Simulation summary

PBEsol predicts that Cu4SSeTe2 in P3m1 (+2% (10-10) biaxial strain) has a lowest optical-branch frequency at the BZ center (negative for an imaginary mode) of 34.99 cm-1.
r2SCAN+rVV10 shifted to the HSE06 gap gives C7H11O15S2Sc3 in P-1 a lowest photon energy with direct absorption coefficient α_dir ≥ 1 μm⁻¹ of 4.77 eV, a calculated absorption edge offset above Eg of 0.06 eV, a lowest photon energy with direct absorption coefficient α_dir ≥ 10 μm⁻¹ of 5.14 eV, an absorption coefficient at 589 nm from direct transitions of 0.00 per μm and an ideal solar cell efficiency η (thickness L = 0.5 μm, direct absorption) of 0.0 %.
r2SCAN gives Pt5InBi in P4/mmm a ρλ figure of merit along the worst transport axis of 26.9 ×10⁻¹⁶ Ω m².
r2SCAN+rVV10+SOC predicts that Ru2PtGa3(101) surface in P4/mmm (d_slab = 8.6 Å) has a near-Fermi-level density of states (DOS, window half-width ≈ 0.2 eV) of 0.523 states/eV per atom.
HSE06 predicts that Pt5Ni2 in I4/mmm (+0.5% uniaxial strain along [110]) has a calculated electronic band gap of 0.00 eV.
PBEsol+DMFT at 600 K with a fixed double counting, paramagnetic gives Mg2ZrCrC2N2 in P63/mmc (double counting: fixed, bands: pbesol, kelvin: 600) a gap in the paramagnetic DMFT spectral function of 0.0 eV, a DMFT mass enhancement of 2.14, a DMFT electronic specific heat coefficient per formula unit of 8.2 mJ/(mol K²), a largest screened local moment along one axis from paramagnetic DMFT of 0.72 μB and a largest equal-time local moment ⟨m_z²⟩^(1/2) from dynamical mean-field theory (DMFT) of 2.00 μB.
rVV10 gives CuF3 in C2/m (-1.6% biaxial strain in the (001) plane) (remark: without LO-TO splitting) a maximum zone-center phonon frequency (no LO-TO splitting) of 480 cm-1.
r2SCAN shifted to the HSE06 gap with spin–orbit coupling gives zavaritskite (bismuthyl fluoride) a lowest photon energy with direct absorption coefficient α_dir ≥ 1 μm⁻¹ of 4.57 eV, a calculated absorption edge offset above Eg of 0.53 eV, a lowest photon energy with direct absorption coefficient α_dir ≥ 10 μm⁻¹ of 5.12 eV, an absorption coefficient at 589 nm from direct transitions of 0.00 per μm and an ideal solar cell efficiency η (thickness L = 0.5 μm, direct absorption) of 0.0 %.
PBE0 predicts that Lu at the Hf position next to Mg at the Hf position (Lu_Hf–Mg_Hf) in monoclinic hafnium(IV) oxide (remark: the host may rearrange around Lu_Hf–Mg_Hf(+1); the host may rearrange around Mg_Hf(+1)) has a complex binding energy for Lu_Hf^{0} + Mg_Hf^{1+} -> (Lu_Hf-Mg_Hf)^{1+} (positive = bound) of 0.58 eV.
LAK predicts that Ir3NiSi2 in Ibam (remark: doubtful: it includes the strain energy of another functional's geometry) has an E_form of -0.55 eV/atom.
r2SCAN+rVV10 gives CsRbKH3 in P21/m a mean net atomic charge of Cs from Bader analysis of 0.75 e, a mean net atomic charge of Rb from Bader analysis of 0.77 e, a mean net atomic charge of K from Bader analysis of 0.77 e and a mean net atomic charge of H from Bader analysis of -0.77 e.
r2SCAN predicts that Cu2MoO5 in C2/m has a shear modulus of elasticity of 21 GPa and an elastic modulus (E) of 57 GPa.